Computed values

Compound, Space group, Functional, Result
Y3In2Ga2AlN8, C222, SevenNet-l3i5+D3(BJ) (machine-learned potential), unit cell volume 394.6 Å³; number of atoms in the cell 32
PdLaAs, "P-6m2, #187", LAK, unit cell volume 70.65 Å³; number of formula units Z 1
Au8TaSc, "P4/m, #83", HISS+SOC, unit cell volume 171.8 Å³; number of formula units Z 1; volume per atom 17.18 Å³
Mo2PtPd6, C2/m, EAM (force field), unit cell volume 276.2 Å³; number of formula units Z 2; volume per atom 15.34 Å³